Computed values

amorphous InGaZnO4, As on Ga's site, mean over sites / HSE06 hybrid DFT (remark: this method missed its lab check; a learned potential made the glass; only 3 of 6 sites gave a value) / vertical (Franck–Condon) -1 → 0 transition level above the VBM 1.83 eV / vertical defect level below Ec, charge state -1 to 0 0.94 eV
amorphous Sr20Ti20O60 (at.%), H(O), mean over sites / HSE06 hybrid DFT (remark: this method missed its lab check; a learned potential made the glass; only 2 of 6 sites gave a value) / vertical (Franck–Condon) +1 → 0 transition level above the VBM 4.81 eV / vertical defect level below Ec, charge state +1 to 0 0.07 eV
amorphous Hf16.67Si16.67O66.67 (at.%), Cl(i), mean over sites / HSE06 hybrid DFT (remark: this method missed its lab check; a learned potential made the glass) / vertical (Franck–Condon) +1 → 0 transition level above the VBM 5.46 eV / vertical defect level below Ec, charge state +1 to 0 0.48 eV / vertical (Franck–Condon) 0 → -1 transition level above the VBM 3.49 eV / vertical defect level below Ec, charge state 0 to -1 2.45 eV
amorphous Si3N4, C on Si's site, mean over sites / HSE06 hybrid DFT (remark: this method missed its lab check in oxides; a learned potential made the glass; only 2 of 6 sites gave a value) / vertical (Franck–Condon) 0 → -1 transition level above the VBM 3.83 eV / vertical defect level below Ec, charge state 0 to -1 0.36 eV / vertical (Franck–Condon) -1 → -2 transition level above the VBM 4.02 eV / vertical defect level below Ec, charge state -1 to -2 0.31 eV
amorphous Hf33.33O66.67 (at.%), Ce(Hf), mean over sites / HSE06 hybrid DFT (remark: this method missed its lab check; a learned potential made the glass; only 2 of 6 sites gave a value) / vertical (Franck–Condon) +1 → 0 transition level above the VBM 2.17 eV / vertical defect level below Ec, charge state +1 to 0 3.42 eV
amorphous Si40N40O20 (at.%), C(O), mean over sites / HSE06 hybrid DFT (remark: this method missed its lab check in oxides; a learned potential made the glass; often inside a band) / vertical (Franck–Condon) +1 → +2 transition level above the VBM -0.34 eV / vertical defect level below Ec, charge state +1 to +2 5.13 eV
amorphous W25O75 (at.%), Co(W), mean over sites / HSE06 hybrid DFT (remark: this method missed its lab check; a learned potential made the glass) / vertical (Franck–Condon) 0 → -1 transition level above the VBM 3.56 eV / vertical defect level below Ec, charge state 0 to -1 0.20 eV / vertical (Franck–Condon) -1 → 0 transition level above the VBM 0.68 eV / vertical defect level below Ec, charge state -1 to 0 3.09 eV / vertical (Franck–Condon) -3 → -2 transition level above the VBM 0.86 eV / vertical defect level below Ec, charge state -3 to -2 2.95 eV
amorphous Al25Si12.5O62.5 (at.%), Co(Al), mean over sites / HSE06 hybrid DFT (remark: this method missed its lab check; a learned potential made the glass; HSE06 spreads holes too much in silica; only 1 of 6 sites gave a value) / vertical (Franck–Condon) -1 → -2 transition level above the VBM 6.90 eV / vertical defect level below Ec, charge state -1 to -2 -1.16 eV
amorphous Si36.36N18.18O45.45 (at.%), Ge(Si), mean over sites / HSE06 hybrid DFT (remark: this method missed its lab check in oxides; a learned potential made the glass; HSE06 spreads holes too much in silica) / vertical (Franck–Condon) -1 → 0 transition level above the VBM 2.12 eV / vertical defect level below Ec, charge state -1 to 0 3.37 eV / vertical (Franck–Condon) -2 → -1 transition level above the VBM 2.41 eV / vertical defect level below Ec, charge state -2 to -1 3.12 eV
amorphous Te33.33O66.67 (at.%), V(O), mean over sites / HSE06 hybrid DFT (remark: this method missed its lab check; a learned potential made the glass) / vertical (Franck–Condon) -1 → 0 transition level above the VBM 1.26 eV / vertical defect level below Ec, charge state -1 to 0 2.67 eV / vertical (Franck–Condon) -1 → -2 transition level above the VBM 3.40 eV / vertical defect level below Ec, charge state -1 to -2 0.52 eV / vertical (Franck–Condon) -2 → -1 transition level above the VBM 1.12 eV / vertical defect level below Ec, charge state -2 to -1 2.80 eV
amorphous La18.18Hf18.18O63.64 (at.%), Ti(Hf), mean over sites / HSE06 hybrid DFT (remark: this method missed its lab check; a learned potential made the glass; only 1 of 6 sites gave a value) / vertical (Franck–Condon) 0 → +1 transition level above the VBM -0.25 eV / vertical defect level below Ec, charge state 0 to +1 5.61 eV
amorphous Ge33.33O66.67 (at.%), Nb(Ge), mean over sites / HSE06 hybrid DFT (remark: this method missed its lab check; a learned potential made the glass) / vertical (Franck–Condon) 0 → +1 transition level above the VBM 3.16 eV / vertical defect level below Ec, charge state 0 to +1 2.06 eV / vertical (Franck–Condon) -1 → 0 transition level above the VBM 3.00 eV / vertical defect level below Ec, charge state -1 to 0 2.23 eV
amorphous HfAl2O5, Ca on Hf's site, mean over sites / HSE06 hybrid DFT (remark: this method missed its lab check; a learned potential made the glass) / vertical (Franck–Condon) -1 → -2 transition level above the VBM 3.12 eV / vertical defect level below Ec, charge state -1 to -2 2.61 eV